| compound | symmetry | theory | remark | result |
|---|---|---|---|---|
| WMoO4 | P-1 | DFT-HSE06 | without scattering by spins | lattice thermal conductivity along a at 300 K by the Boltzmann equation in HSE06 30.40 W/(m K); lattice thermal conductivity along b at 300 K by the Boltzmann equation in HSE06 30.77 W/(m K); lattice thermal conductivity along c at 300 K by the Boltzmann equation in HSE06 41.32 W/(m K); mean lattice thermal conductivity with one isotope of each element at 300 K by the Boltzmann equation in HSE06 34.45 W/(m K); lattice thermal conductivity in its best direction at 300 K by the Boltzmann equation in HSE06 41.52 W/(m K) |
| chalcopyrite MgSnAs2 | I-42d, No. 122 | DFT-HSE06 | - | lattice thermal conductivity along a at 300 K by the Boltzmann equation in HSE06 13.65 W/(m K); lattice thermal conductivity along b at 300 K by the Boltzmann equation in HSE06 13.65 W/(m K); lattice thermal conductivity along c at 300 K by the Boltzmann equation in HSE06 14.53 W/(m K); free path beyond which half of the heat is carried at 300 K by the Boltzmann equation in HSE06 298.1 nm; mean lattice thermal conductivity with one isotope of each element at 300 K by the Boltzmann equation in HSE06 14.21 W/(m K); share of the heat-carrying phonons' scattering that is by four-phonon collisions at 300 K by the Boltzmann equation in HSE06 9.9 % |